DFT results

r²SCAN predicts that Sc2MoPt9 in P4/mmm has a scandium electric field gradient (Vzz) of 0.21 ×10²¹ V/m², an asymmetry parameter η of the Sc EFG tensor of 0.00, a magnitude of the Sc quadrupole coupling constant of 1.13 MHz and a Sc NQR frequency ν_NQR (highest line) of 0.242 MHz.

r²SCAN gives Ca2BiSbO6 in R3, rhombohedral (remark: signs depend on the cell's orientation) an ionic contribution to the electro-optic coefficient r33 of 5.35 pm/V, an ionic contribution to the electro-optic coefficient r51 of 2.21 pm/V, an ionic contribution to the electro-optic coefficient r13 of 2.00 pm/V, an ionic contribution to the electro-optic coefficient r11 of -0.64 pm/V, an ionic contribution to the electro-optic coefficient r22 of 0.85 pm/V and an ionic contribution to the electro-optic coefficient r41 of 0.26 pm/V.

r2SCAN+U predicts that Mg6CoMnO8 in P4/mmm, tetragonal has a 1D u_rms(Mg) at 298 K of 0.066 Å, a 1D u_rms(Co) at 298 K of 0.060 Å, a 1D u_rms(Mn) at 298 K of 0.062 Å and a 1D u_rms(O) at 298 K of 0.066 Å.

r²SCAN gives iron diantimonide in Pnnm, orthorhombic a modulus of elasticity in shear of 64 GPa and a modulus of elasticity in tension of 152 GPa.